First-principles data

ZrCoAl (Pnma) by r2SCAN meta-GGA → Zr 4d PDOS per atom integrated over occupied states 3.1, mean energy of the filled zirconium 4d states measured from the Fermi level -2.36 eV, Co 3d PDOS per atom integrated over occupied states 8.0, mean energy of the filled cobalt 3d states measured from the Fermi level -1.82 eV, Al 3p PDOS per atom integrated over occupied states 2.4, mean energy of the filled aluminum 3p states measured from the Fermi level -3.11 eV
CaIO6Tl (P-31c) by r2SCAN meta-GGA → Tl 6s PDOS per atom integrated over occupied states 0.8, occupied Tl 6s band centre relative to the VBM -5.38 eV, Tl 6p PDOS per atom integrated over occupied states 0.7, occupied Tl 6p band centre relative to the VBM -3.19 eV, I 5p PDOS per atom integrated over occupied states 1.4, occupied I 5p band centre relative to the VBM -5.73 eV
Mg2CrV3S8 (R-3m) by r2SCAN meta-GGA → Cr 3d PDOS per atom integrated over occupied states 4.6, occupied Cr 3d band centre relative to the VBM -2.40 eV, V 3d PDOS per atom integrated over occupied states 3.6, occupied V 3d band centre relative to the VBM -2.00 eV, S 3p PDOS per atom integrated over occupied states 4.9, occupied S 3p band centre relative to the VBM -3.25 eV
AgBaIn3 (Cmcm) by r2SCAN meta-GGA → In 5p PDOS per atom integrated over occupied states 2.3, mean energy of the filled indium 5p states measured from the Fermi level -2.50 eV